First-principles data

CaLa2Ir in R3m, No. 160 (pressure: 6 GPa) was studied in HSE, where its mean atomic volume equals 31.7 Å^3/atom.
Within r²SCAN, Na2US3 in C2/m, No. 12 is found to have a shear modulus μ of 25.1 GPa, a Young's modulus of 62.5 GPa, a Poisson's ratio (μ) of 0.24, a mass density of 4.54 g/cc, a B of 40.0 GPa and a universal anisotropy factor AU of 0.18.
CsMnInCl6 in P312, No. 149 was studied in r²SCAN+U+rVV10, where its valence band effective density of states Nv at 300 K equals 6.8e+20 cm^-3, its spacing between the uppermost valence band and the next one of like spin equals 0.00 eV and its energy distance to the opposite-spin VBM equals 1.08 eV.
NaBaP3O9 in P212121, No. 19 was studied in r²SCAN, where its computed band gap equals 6.32 eV.